With r²SCAN, we obtain for ZrCoGe (Pnma) a volume of the unit cell (12 atoms) of 184.1 Å³.